Calculated properties

Compound; Space group; Functional; Root-mean-square displacement of magnesium along the c axis at 298 K [Å]; Root-mean-square displacement of magnesium perpendicular to the c axis at 298 K [Å]; Root-mean-square displacement of cadmium along the c axis at 298 K [Å]; Root-mean-square displacement of cadmium perpendicular to the c axis at 298 K [Å]; Root-mean-square displacement of zinc along the c axis at 298 K [Å]; Root-mean-square displacement of zinc perpendicular to the c axis at 298 K [Å]
MgCdZn2O4; I-42m; DFT (r2SCAN); 0.092; 0.085; 0.111; 0.095; 0.098; 0.090